Computed values

r²SCAN+rVV10 gives amorphous Si-La-Zr-P-O (cation ratio Si:La:Zr:P = 70:13:10:7) (remark: a learned potential made the glass; this method failed its lab check; its conductivities tend to be low) a Allen-Feldman thermal conductivity at 300 K of 0.673 W/(m K) and a thermal diffusivity at 300 K of 0.369 mm²/s.
r²SCAN predicts that Nb4NiBi2 (space group I4/mcm) has a resistivity times mean free path along worst axis of 27.9 ×10⁻¹⁶ Ω m².
r²SCAN+rVV10 gives YLa2As3 (space group I4/mmm) a plasma frequency of 0.74 eV, a rms Fermi velocity of 3.59 ×10⁵ m/s, a resistivity times mean free path of 348 ×10⁻¹⁶ Ω m², a lowest plasma frequency of 0.73 eV, a highest plasma frequency of 0.75 eV and a resistivity times mean free path along best axis of 334 ×10⁻¹⁶ Ω m².
r²SCAN with HSE06 band edges gives the ScAl3/AlGaAs2(110) interface (remark: this method failed its lab check) an electron barrier of 0.74 eV and a hole barrier of 1.00 eV.
r²SCAN predicts that a statistically disordered mixed crystal of GaP0.969N0.031 (space group F-43m) has a mixing energy of 18.9 meV/atom, an interaction parameter of 1.268 eV per shared site, a density of 4.18 g/cm³ and a volume above Vegard's law of -0.1 %.
r²SCAN gives Ca2MgIn8 (space group P4/mmm) a reflectance (450 nm) of 78 %, a reflectance (550 nm) of 79 %, a reflectance (633 nm) of 81 % and a reflectance (650 nm) of 82 %.
r²SCAN gives Ru2GaGe (space group P4/mmm) an electrons per atom (filled shells, Ge 4s) of 1.2, a band centre from the Fermi level (filled shells, Ge 4s) of -9.80 eV, an electrons per atom (filled shells, Ge 4p) of 2.5 and a band centre from the Fermi level (filled shells, Ge 4p) of -4.56 eV.
r²SCAN predicts that WAlO4 (space group C2/m) (remark: doubtful: two programs disagree under PBEsol) has a median energy of the optical transitions of 6.015 eV.
LDA predicts that TaCo (space group R-3m) has a theoretical band gap of 0.0 eV.
r²SCAN gives Mg5Pd3 (space group I4/mcm) a width of hyperbolic range of 0.00 eV and a mean interband ε2 from 800 to 2500 nm of 37.
r²SCAN predicts that NiRh3Al4 (space group P4/mmm) has a volume of 13 Å³ per atom.
r²SCAN gives RuZr6Ge2 (space group P-62m) a colour CIELAB (L*) of 77, a colour CIELAB (a*) of -1, a colour CIELAB (b*) of 1 and a colour CIELAB (C*) of 1.
vdW-DF-cx gives terbium orthophosphate (TbPO4) (space group I4_1/amd) a bulk modulus of 150 GPa.
r²SCAN predicts that Al3Mo (space group C2/m) has a bulk modulus of 147 GPa.
r²SCAN+rVV10 predicts that amorphous La20.3Hf10.8Ba10.4O50.9N7.6 (remark: a learned potential made the glass) has a harmonic heat capacity (100 K) of 0.158 J/(g K), a harmonic heat capacity (150 K) of 0.215 J/(g K), a harmonic heat capacity (200 K) of 0.253 J/(g K), a harmonic heat capacity (250 K) of 0.279 J/(g K), a harmonic heat capacity (300 K) of 0.296 J/(g K) and a harmonic heat capacity (400 K) of 0.317 J/(g K).
HSE predicts that Ti2ON2 (space group P1) has a magnetic moment of 0.0 μB per atom.
r²SCAN+rVV10 predicts that the hexagonal BN(0001)/CaF2-type NiSi2(111) interface (remark: this method missed its lab check) has a static permittivity of the film along the normal of 3.27.
r²SCAN+rVV10 gives K2TeSe2 (space group Cmc2_1) an energy above hull of 0.0 meV/atom, a cohesive energy of 2.93 eV/atom, a density of 3.86 g/cm³ and a formation energy with spin-orbit coupling of -0.975 eV/atom.
r²SCAN+rVV10 with HSE06 band edges predicts that a Mg antisite on the Sn site in SnMg4Se6 (space group Cc) (in the growth that favours it most) (remark: further charges may be stable) has a formation energy with Fermi level in mid gap of 1.42 eV.
r²SCAN with HSE06 band edges predicts that Pb on Bi's site in CaBi2O4 (space group C2/c) (site 8f at 0.08 0.26 0.99, in the growth that favours it most) has a formation energy with Fermi level at valence band top (charge 0) of 1.08 eV and a formation energy with Fermi level at valence band top (charge -1) of 2.08 eV.
r²SCAN gives Ni5ZrP2 (space group Immm) a reflectance (450 nm) of 41 %, a reflectance (550 nm) of 50 %, a reflectance (633 nm) of 55 % and a reflectance (650 nm) of 55 %.
r²SCAN+rVV10 predicts that Bi3ScBa (space group Pbcm) has a formation energy of -0.7 eV per atom.
r²SCAN+rVV10 predicts that RaLaBr4 (space group C2/c) has a wavelength (dip in reflectance) of 420 nm and a reflectance (dip in reflectance) of 8 %.
r²SCAN gives InLaS3 (space group Pnma) (at 600 K) a lattice thermal conductivity of 1.0 W/(m K), an isotopically pure lattice thermal conductivity of 1.0 W/(m K), a lattice thermal conductivity in 100 nm grains of 0.91 W/(m K), a lattice thermal diffusivity of 0.55 mm²/s, an isochoric heat capacity of 1.83 MJ/(m³ K) and a heat capacity weighted anharmonic linewidth percent of frequency of 7.2.
r²SCAN gives WMoTi4C4 (space group Pm) (+1.5% biaxial strain in the (001) plane) a longest distance from Ti to its first shell of neighbours of 2.204 Å and a strain normal to the (001) plane of -0.924 %.
r²SCAN gives ZnRuNiMn (space group P4mm) a bulk modulus of 176 GPa.
HSE06+SOC gives holes in SnPtO4 (space group I4_1md) a highest power factor over relaxation time (300 K) of 13 ×10¹⁰ W/(m K² s), a highest power factor over relaxation time (600 K) of 18 ×10¹⁰ W/(m K² s) and a highest power factor over relaxation time (900 K) of 20 ×10¹⁰ W/(m K² s).
PET-MAD-S 1.6 (machine-learned potential) predicts that Zn3Cd3S2Se4 (space group Pm) (+0.8% biaxial strain in the (001) plane) has a volume of 25 Å³ per atom.
SevenNet-0+D3(BJ) (machine-learned potential) gives Sr6GeO8 (space group Fm-3m) a volume of 17 Å³ per atom.
r²SCAN+rVV10 shifted to the HSE06 gap gives C17H16AgClN2 (space group P-1) an onset of direct absorption at 1 per μm of 4.70 eV, a theoretical onset above band gap of 0.18 eV, an onset of direct absorption at 10 per μm of 5.31 eV, a direct absorption at 589 nm of 0.00 per μm and an efficiency of an ideal solar cell 0.5 μm thick by direct absorption of 0.0 %.
r²SCAN gives Eu2ZnAl7 (space group P4mm) a mean Bader charge (Eu) of 1.23 e and a mean Bader charge (Zn) of -1.69 e.
r²SCAN+SOC predicts that holes in Bi2Ba5O2 (space group P4/mmm) (remark: The undoped crystal's own electrons and holes change the coefficient by 10 μV/K or more up to 10¹⁸ per cm³ at 300 K, up to 10¹⁹ at 600 K and up to 10¹⁹ at 900 K, and the second set's often at heavier doping and lower temperature too. Those values hang on the gap, and on giving electrons and holes the same relaxation time. r2SCAN usually makes a gap too narrow. HSE06 gives these bands a gap of 0.16 eV) has a Seebeck coefficient at 300 K (doping 1e+18 per cm³) of 82 μV/K, a Seebeck coefficient at 300 K (doping 1e+19 per cm³) of 105 μV/K and a Seebeck coefficient at 300 K (doping 1e+20 per cm³) of 51 μV/K.